r2SCAN with HSE06 band edges predicts that Be on Si's site in BeSiP2 (space group I-42d) (remark: further charges may be stable) has a number of unpaired electrons (q = 0) of 0.00, a number of unpaired electrons (q = -1) of 1 and a number of unpaired electrons (q = -2) of 0.00.
r2SCAN with HSE06 band edges gives Li on Zn's site in ZnSb2O6 (space group P42/mnm) (remark: further charges may be stable) a number of unpaired electrons (q = 0) of 1 and a number of unpaired electrons (q = -1) of 0.00.
r2SCAN with HSE06 band edges predicts that selenium incorporated on the bromine sublattice (Se$_{Br}$) in tetragonal NdBi$_{2}$O$_{4}$Br (space group P4/mmm) has a number of unpaired electrons (q = 0) of 1 and a number of unpaired electrons (q = -1) of 0.00.
r2SCAN with HSE06 band edges gives vanadium incorporated on the zinc sublattice in tetragonal Zn$_{2}$SeS (space group P$\bar{4}$m2) a number of unpaired electrons (q = +1) of 2 and a number of unpaired electrons (q = 0) of 3.
r2SCAN+rVV10 with HSE06 band edges gives a selenium-on-tellurium antisite (Se$_{Te}$) in tetragonal In$_{2}$TeSe$_{2}$ (space group I4$_{1}$md) a number of unpaired electrons (q = +1) of 1 and a number of unpaired electrons (q = 0) of 0.00.
r2SCAN with HSE06 band edges predicts that chlorine incorporated on the oxygen sublattice (Cl$_{O}$) in β-antimony tetroxide (site 8f at 0.19 0.45 0.68) has a number of unpaired electrons (q = +1) of 0.00, a number of unpaired electrons (q = 0) of 1 and a number of unpaired electrons (q = -1) of 0.00.
r2SCAN with HSE06 band edges gives the lutetium self-interstitial (Lu$_{i}$) in orthorhombic lanthanum lutetium oxide a number of unpaired electrons (q = +3) of 0.00, a number of unpaired electrons (q = +2) of 1 and a number of unpaired electrons (q = -1) of 0.00.
r2SCAN with HSE06 band edges predicts that the phosphorus self-interstitial (P$_{i}$) in zinc blende boron phosphide has a number of unpaired electrons (q = +1) of 0.00, a number of unpaired electrons (q = 0) of 1 and a number of unpaired electrons (q = -1) of 0.00.
r2SCAN+rVV10 with HSE06 band edges gives sulfur incorporated on the oxygen sublattice (S$_{O}$) in molybdite (molybdenum trioxide) (site 4c at 0.23 0.25 0.03) (remark: further charges may be stable) a number of unpaired electrons (q = +4) of 2, a number of unpaired electrons (q = +2) of 0.00 and a number of unpaired electrons (q = 0) of 0.00.
r2SCAN with HSE06 band edges gives fluorine incorporated on the oxygen sublattice (F$_{O}$) in scheelite lanthanum niobate a number of unpaired electrons (q = +1) of 0.00 and a number of unpaired electrons (q = 0) of 1.
r2SCAN with HSE06 band edges predicts that Ti vacancy in Fe2TiSi (space group Fm-3m) has a number of unpaired electrons (q = +2) of 4, a number of unpaired electrons (q = +1) of 1, a number of unpaired electrons (q = 0) of 2, a number of unpaired electrons (q = -1) of 1, a number of unpaired electrons (q = -3) of 1 and a number of unpaired electrons (q = -4) of 0.00.
r2SCAN with HSE06 band edges gives Mn on Li's site in LiBO2 (space group I-42d) (remark: further charges may be stable) a number of unpaired electrons (q = +3) of 3, a number of unpaired electrons (q = +2) of 4, a number of unpaired electrons (q = +1) of 5, a number of unpaired electrons (q = 0) of 4, a number of unpaired electrons (q = -2) of 4 and a number of unpaired electrons (q = -3) of 3.
r2SCAN+rVV10 with HSE06 band edges gives Ag on Cd's site in CsCdBr3 (space group P63/mmc) a number of unpaired electrons (q = 0) of 1 and a number of unpaired electrons (q = -1) of 0.00.
r2SCAN with HSE06 band edges predicts that an aluminum-site vacancy (V$_{Al}$) in monoclinic Ga$_{3}$AlN$_{4}$ (space group Cm) has a number of unpaired electrons (q = +3) of 0.00, a number of unpaired electrons (q = +1) of 0.00, a number of unpaired electrons (q = 0) of 3, a number of unpaired electrons (q = -1) of 2, a number of unpaired electrons (q = -2) of 1 and a number of unpaired electrons (q = -3) of 0.00.
r2SCAN with HSE06 band edges predicts that Ga vacancy in In3GaO6 (space group R-3) (site 3a at 0 0 0) has a number of unpaired electrons (q = +2) of 1, a number of unpaired electrons (q = +1) of 0.00, a number of unpaired electrons (q = 0) of 1, a number of unpaired electrons (q = -2) of 1 and a number of unpaired electrons (q = -3) of 0.00.
r2SCAN+rVV10 with HSE06 band edges gives I vacancy in Sr4BiI5 (space group C2/m) (site 4i at 0.33 0 0.65) a number of unpaired electrons (q = +1) of 0.00 and a number of unpaired electrons (q = 0) of 1.